zinc blende boron monophosphide by r2SCAN+D3(BJ) → conventional cell volume (8 atoms) 92.39 Å³, volume per atom 11.55 Å³
CoSnTh (P-62m) by r²SCAN → unit cell volume 189.0 Å³, number of formula units Z 3
Ag4NiTe4 (P2_1/c) by r2SCAN+rVV10 → unit cell volume (18 atoms) 415.8 Å³
OSbSr3 (Pm-3m) by r2SCAN+rVV10 → cell volume 130.8 Å³, number of atoms in the cell 5